r2SCAN gives Na3Cd2PaS6 [C2/m] a distance to the next valence band of 0.02 eV.